formula	space group	case	method	remark	result
orthorhombic O4 P1 Sb1	Cmcm	-	r2SCAN+SOC	-	VB spin splitting 0.00 meV; valence-band spin-splitting coefficient α 0.00 eV Å; conduction-band spin splitting Δ_c 0.00 meV; k-linear conduction-band spin-splitting coefficient 0.00 eV Å
tetragonal Ca1 In2 Pd5	I4/mmm	-	DFT (r2SCAN)	-	principal component of the electric field gradient at the calcium site -0.23 ×10²¹ V/m²; quadrupole asymmetry parameter for calcium 0.00; modulus of the calcium nuclear quadrupole coupling e²Qq/h 0.224 MHz; maximum calcium nuclear quadrupole resonance (NQR) frequency 0.048 MHz; principal component of the electric field gradient at the indium site -5.74 ×10²¹ V/m²; quadrupole asymmetry parameter for indium 0.00
BaCu2SnSeS3	P1	(110) surface, ending in SeS over Cu, from the bulk band edges	r2SCAN+rVV10	-	surface IP 5.30 eV
monoclinic Ba1 P3	C2/m	-	HSE06+SOC	-	number density of carriers of each sign without doping at 600 K 1.4e+15 cm⁻³; number density of carriers of each sign without doping at 900 K 1.2e+17 cm⁻³
zircon-type HfSiO₄	-	boron–silicon complex (B_Si–Si_Hf)	hybrid DFT (HSE06)	the host may rearrange around B_Si–Si_Hf(+2)	trap level E_t − E_v (0/2+) 0.49 eV; trap depth E_c − E_t (0/2+) 6.75 eV
crystalline V3NbC4 on amorphous HfO2 with 7 O/nm² between them	-	-	DFT (r2SCAN)	a learned potential made the glass	vacuum WF of the gate electrode with the dielectric removed 5.616 eV
SrCrAsO6	P312	-	r2SCAN+U	-	mean net atomic charge of Sr from Bader analysis 1.72 e; mean net atomic charge of Cr from Bader analysis 2.20 e; mean net atomic charge of As from Bader analysis 2.88 e; mean net atomic charge of O from Bader analysis -1.13 e
orthorhombic Ag3 As1 Se4	Pmn2₁	-	DD-RSH-CAM with spin-orbit coupling	-	calculated bandgap energy 1.09 eV
(100) tetragonal Cr1 K1 Li1 O4 surface	I-4	13.8 Å film	HSE12s	-	surface electron affinity 3.34 eV
tetragonal Br1 Cl4 Rb1 Sn2	I4/mcm	-	r2SCAN+rVV10 shifted to the HSE06 gap	-	n_⊥c (λ = 589 nm) 2.24; refractive index along the c axis at 589 nm 2.04
TiN (001)–scheelite-type LiYF₄ (112) interface	-	-	r2SCAN+rVV10	this method failed a lab check: a work of adhesion's change between two substrates	work of separation 0.64 J/m^2; effective work of adhesion min(W_sep, 2γ_metal) 0.64 J/m^2; contact angle θ 130 deg
Sb on GaSb(110)	-	-	DFT (r2SCAN)	-	γ_int 0.49 J/m^2
monoclinic Ag1 As1 O5 Sn1	C2/c	silver-site strontium (Sr_Ag), in equilibrium with the phases into which the crystal would decompose	r2SCAN with HSE06 band edges	-	ΔH_f (E_F = E_VBM + E_g/2) 0.54 eV
tetragonal Ba1 Mn1 Nd2 S5	I4/mcm	-	DFT (r2SCAN)	without LO-TO splitting	top zone-centre optical mode 387 cm⁻¹
orthorhombic Co1 Ir1 Nb1 Rh1	Pmmm	-	DFT (r2SCAN)	-	Nb 4d PDOS at E_F (states/eV/Nb atom) 0.42; Co 3d PDOS at E_F (states/eV/Co atom) 0.64; Rh 4d PDOS at E_F (states/eV/Rh atom) 0.38; Ir 5d PDOS at E_F (states/eV/Ir atom) 0.41
monoclinic Ba2 O10 W3	C2/m	-	Boltzmann equation in r2SCAN+rVV10	without scattering by electrons	lattice thermal conductivity anisotropy ratio κ_max/κ_min at 300 K (BTE, r2SCAN) 1.18; minimum principal component of κ_ph(300 K) from the BTE at the r²SCAN level 2.58 W m-1 K-1; directionally averaged lattice thermal conductivity κ_L at 300 K from the r2SCAN phonon BTE 2.77 W m-1 K-1; average κ_lat (r2SCAN+vdW, 300 K, grain size 20 nm) 1.55 W m-1 K-1